Computed values

Sc₃Y in Pmm2 by DFT-r2SCAN => conventional cell volume 108.3 Å³, number of formula units Z 1
ZnPbSn₂SeTe₃ in Amm2 by DFT-PBEsol => unit cell volume (16 atoms) 473.2 Å³
SrMgCl4 in I41/a by DFT-r2SCAN => unit cell volume (Z = 4) 626.2 Å³, volume per atom 26.09 Å³
InSc₃O₆ in R3 by DFT-PBE => unit cell volume (hexagonal axes, 30 atoms) 368.8 Å³, volume per atom 12.29 Å³
Ru₂SrO₄ in P2₁/m by DFT-r2SCAN => unit cell volume 182.1 Å³, number of formula units Z 2
In₄AuCu₃Zr₄ in P-43m by DFT-PBEsol => unit cell volume 240.6 Å³, number of atoms in the cell 12
Sn₄AuPt₂ in R-3m by DFT-PBEsol => volume of the conventional unit cell (hexagonal axes) 455.5 Å³, number of formula units Z 3
chalcopyrite-type zinc tin antimonide by optB88-vdW => cell volume V (16 atoms) 522.4 Å³, volume per atom 32.65 Å³